Calculated properties

Formula, Space group, Theory, Hole effective mass m_h* harmonically averaged over directions [m_0]
monoclinic AlGa3SeTe5, Cm, PBEsol, 0.569